Within r2SCAN+U+rVV10, monoclinic Ge2MoO6 in C2/c, no. 15 is found to have a bulk modulus of 75 GPa.